First-principles data

- C₁₆H₁₅N₃O (space group P1̄, #2): HSE theoretical bandgap 3.50 eV
- LiNaSSe₃V₂ (space group C2/m, #12), (001)-plane biaxial strain: +3%, cell clamped out of plane: evGW0@r2SCAN theoretical bandgap 0.69 eV
- MnPtRhSn (space group F4̄3m, #216): HSE theoretical bandgap 0.00 eV
- GaNiSc₂Si₅ (space group Amm2, #38): r²SCAN theoretical bandgap 0.00 eV